First-principles data

Calculations on trigonal In₂GaAl₃N₆ (P3m1, trigonal) with PW91 yield a volume of the unit cell of 124.0 Å³, a number of formula units Z of 1 and a volume per atom of 10.34 Å³. Calculations on tetragonal SrAl₄ (I4/mmm, tetragonal) with MACE-MPA-0 (machine-learned potential) yield a conventional cell volume (Z = 2) of 220.7 Å³ and a volume per atom of 22.07 Å³. Calculations on monoclinic Be₂Hg₂Se₃S (Pm, monoclinic) with r²SCAN yield a volume of the conventional unit cell (8 atoms) of 174.2 Å³ and a volume per atom of 21.78 Å³. With HSE12, we obtain for tetragonal Ti₃ZnAl₂ (P4/mmm, tetragonal) a cell volume of 94.78 Å³ and a number of formula units Z of 1. With r²SCAN, we obtain for rhombohedral K₂Hf₄O₉ (R-3m, rhombohedral) a volume of the conventional unit cell (hexagonal axes, Z = 3) of 680.4 Å³ and a volume per atom of 15.12 Å³. With r²SCAN, we obtain for Mg4Ni3Zn3 (P63/mmc) a unit cell volume (Z = 2) of 300.6 Å³. Calculations on R8 Ge with GFN1-xTB (tight binding) yield a cell volume V (hexagonal axes) of 538.2 Å³ and a number of atoms in the cell of 24. With PBEsol, we obtain for cubic Sc₃SnN (Pm-3m, cubic) a unit cell volume of 85.45 Å³ and a number of atoms in the cell of 5. Calculations on L21 TiPd₂Sn with HSE06 yield a volume of the unit cell (16 atoms) of 262.9 Å³. With r²SCAN, we obtain for Ag2InGaO4 (R-3m) a volume of the conventional unit cell (hexagonal axes) of 319.9 Å³ and a number of formula units Z of 3. With r²SCAN, we obtain for orthorhombic LaY₃As₄ (Cmmm, orthorhombic) a unit-cell volume (16 atoms) of 415.4 Å³. Calculations on rhombohedral NbSSe (R3m, rhombohedral) with PBE+D3(BJ) yield a cell volume V (hexagonal axes) of 176.5 Å³ and a number of formula units Z of 3.